Simulation summary

| Compound | Symmetry | Functional | Result |
|---|---|---|---|
| Ga2Te3 | Imm2, #44 | DFT-r2SCAN | volume of the unit cell (10 atoms) 322.2 Å³ |
| TaAu2 | P6_222, #180 | DFT-PBEsol | cell volume 154.8 Å³; number of atoms in the cell 9 |
| zinc-blende GaSb | F-43m | PW91 | cell volume 240.0 Å³; number of formula units Z 4 |
| ordered In0.75Ga0.25P | R3m, #160 | DFT-PBEsol | volume of the unit cell (hexagonal axes, 24 atoms) 578.2 Å³ |